First-principles data

r2SCAN run on Ta4CP2 (P-62m) finished: calculated band gap with SOC = 0.00 eV
PBEsol run on RuNi5 (Amm2), +3.6% (010) biaxial strain, out-of-plane dimension fixed finished: net spin moment = 0.61 μ_B/atom
MACE-MPA-0 (machine-learned potential) run on Y2SbSe (P4/mmm) finished: min. optical phonon freq. at Γ (imag. as negative) = 57.04 1/cm
r2SCAN run on Ag5Al (C2/m) finished: bulk modulus B = 108 GPa
r2SCAN run on SrCa2Ag2Al7 (R-3m) finished: Sr-site Vzz = 4.13 ×10²¹ V/m², (Vxx − Vyy)/Vzz at the Sr site = 0.00, Sr NQCC (absolute value) = 30.5 MHz, highest pure quadrupole resonance frequency of strontium = 5.08 MHz, Ca-site Vzz = -0.09 ×10²¹ V/m², (Vxx − Vyy)/Vzz at the Ca site = 0.00
r2SCAN+U run on Cs3Mo4O4(PO4)3 (P1) finished: effective mass of holes in the c direction = 2.1 m0, hole effective mass along b = 7.6 m0, hole effective mass perpendicular to the bc plane = 43 m0
r2SCAN+rVV10 run on amorphous Zn66In34 oxide (remark: a learned potential made the glass; this method failed its lab check; its conductivities tend to be low) finished: κAF at 100 K = 0.466 W/m·K, κAF at 150 K = 0.595 W/m·K, κAF at 200 K = 0.681 W/m·K, κAF at 250 K = 0.738 W/m·K, κAF at 400 K = 0.824 W/m·K, κAF at 500 K = 0.848 W/m·K
r2SCAN+rVV10 run on Na2SeI6 (R-3) finished: energy of cohesion = 2.14 eV per atom, ρ = 4.53 g/cm^3, formation energy per atom including spin-orbit coupling = -0.612 eV per atom
r2SCAN run on Nb5Te4 (I4/m), dilute Cu impurity (remark: it replaces Nb) finished: solution energy referenced to the solute chemical potential at saturation = 0.44 eV, volume change = 4.8 Å³ per solute atom
r2SCAN+rVV10 run on Ba2P2S6 (P2_1/c) finished: net spin moment = 0.00 μ_B/atom
r2SCAN run on Ca3Zn3Si (C2/m) finished: elastic stiffness constant C11 = 73.8 GPa, elastic stiffness constant C12 = 34.4 GPa, elastic stiffness constant C13 = 24.2 GPa, elastic stiffness constant C22 = 77.8 GPa, elastic stiffness constant C23 = 30.8 GPa, elastic stiffness constant C33 = 82.6 GPa
r2SCAN shifted to the HSE06 gap run on SmDy2YN4 (P2/m) (remark: 4f levels left out) finished: calculated absorption onset relative to the band gap = 0.22 eV, lowest photon energy with direct absorption coefficient α_dir ≥ 10 μm⁻¹ = 1.27 eV, direct contribution to the absorption coefficient at 589 nm = 21 per μm, ideal solar cell efficiency for a 0.5 μm thick absorber with direct absorption only = 23.9 %
HISS run on (100) EuPdGe3 surface (I4mm), film thickness 8.9 Å finished: D(E) averaged from about 0.2 eV below to about 0.2 eV above EF = 0.301 states/eV per atom, largest on-site spin moment = 6.970 Bohr magnetons
r2SCAN run on YCu2ScTe4 (P2/m) finished: phonon thermal conductivity κph in the direction where it is highest, from the Boltzmann equation with r2SCAN at room temperature = 2.32 W/m·K
r2SCAN+U run on Sr3Ta2VO9 (P-3m1) finished: net spin moment = 0.00 μ_B/atom
r2SCAN+rVV10 run on C20H16ClNO (P-1) finished: O-site Vzz = -17.1 ×10²¹ V/m², (Vxx − Vyy)/Vzz at the O site = 0.23, O NQCC (absolute value) = 10.6 MHz, highest pure quadrupole resonance frequency of oxygen = 3.14 MHz, N-site Vzz = -10.7 ×10²¹ V/m², (Vxx − Vyy)/Vzz at the N site = 0.23